Simulation summary

Compound; Space group; Case; Functional; Remark; Result
tetragonal copper selenophosphate (Cu3PSe4); I-42m, no. 121; electron carriers; r2SCAN with spin–orbit coupling; The undoped crystal's own electrons and holes change the coefficient by 10 μV/K or more up to 10¹⁸ per cm³ at 300 K, up to 10¹⁹ at 600 K and up to 10²⁰ at 900 K, and the second set's often at heavier doping and lower temperature too. Those values hang on the gap, and on giving electrons and holes the same relaxation time. r2SCAN usually makes a gap too narrow. HSE06 gives these bands a gap of 0.89 eV; "Seebeck coefficient at 900 K (doping 1e+18 per cm³) -7 μV/K; Seebeck coefficient at 900 K (doping 1e+19 per cm³) -43 μV/K; Seebeck coefficient at 900 K (doping 1e+20 per cm³) -177 μV/K; Seebeck coefficient at 900 K (doping 1e+21 per cm³) -102 μV/K"
orthorhombic ScAsS3; Pnma, no. 62; T/K = 600; r2SCAN+rVV10; -; "cubic forces at classical thermal displacements percent of harmonic 26; four phonon percent of heat carrying phonons scattering 12; tunnelling percent of conductivity 13"
orthorhombic NaInSeS; I212121, no. 24; -; r2SCAN+rVV10; -; formation energy -1.01 eV/atom
monoclinic Sn5SiC4; Cm, no. 8; -; GGA-PBEsol; -; density of states within about 0.2 eV of the Fermi level 0.333 states/eV per atom
rhombohedral CdGaSbSe; R3m, no. 160; antimony-on-selenium antisite defect, in the growth limit that most favours this defect; r2SCAN+rVV10 with HSE06 band edges; -; formation energy with Fermi level in mid gap 0.40 eV
tetragonal KNaSmTaO5; P4/nmm, no. 129; T/K = 300; r²SCAN; -; "lattice thermal conductivity within one 100 nm grain (a) 2.4 W/(m K); lattice thermal conductivity within one 100 nm grain (b) 2.4 W/(m K); lattice thermal conductivity within one 100 nm grain (c) 1.4 W/(m K)"
Ta2CrRu; Fm-3m; -; HSE; -; volume 15.1 Å³/atom
orthorhombic Ba2Pt3Si5; Ibam, no. 72; -; r²SCAN; -; "nearest neighbours (Pt–Si) 2.46 Å; nearest neighbours (Ba–Si) 3.30 Å"
SrLaAgTeSe2; Cmcm; -; r2SCAN+rVV10; -; "field gradient Vzz (Ag) 3.03 ×10²¹ V/m²; field gradient's asymmetry (Ag) 0.11; field gradient Vzz (Sr) -3.31 ×10²¹ V/m²; field gradient's asymmetry (Sr) 0.09; quadrupole coupling size (Sr) 24.4 MHz; highest NQR line (Sr) 4.06 MHz"
orthorhombic Sr2NiPtIn4; Amm2, no. 38; -; r²SCAN; -; "plasma frequency 3.81 eV; rms Fermi velocity 5.67 ×10⁵ m/s; resistivity times mean free path 20.7 ×10⁻¹⁶ Ω m²; lowest plasma frequency 3.24 eV; highest plasma frequency 4.08 eV; resistivity times mean free path along best axis 18.3 ×10⁻¹⁶ Ω m²"
tetragonal Ni2FeAl; I4/mmm, no. 139; -; r²SCAN; -; "field gradient Vzz (Al) 0.31 ×10²¹ V/m²; field gradient's asymmetry (Al) 0.00; quadrupole coupling size (Al) 1.10 MHz; highest NQR line (Al) 0.330 MHz"
La8Te4SeS3; R-3m; -; r2SCAN+rVV10; -; "absorption of a small sphere in water (400 to 700 nm) 23 μm²/μm³; absorption of a small sphere in water (700 to 1350 nm) 15 μm²/μm³"